DFT results

| compound | symmetry | functional | result |
|---|---|---|---|
| Tb6CoTe2 | Pmc21 | r²SCAN+rVV10 | largest sphere-integrated spin magnetic moment (4f moments omitted) 0.79 Bohr magnetons |
| Ba3HoRu2O9 | P63/mmc | r2SCAN | largest sphere-integrated spin magnetic moment (4f moments omitted) 1.36 Bohr magnetons; total energy of the lowest non-AM ordering minus that of the lowest AM ordering -92 meV per magnetic atom |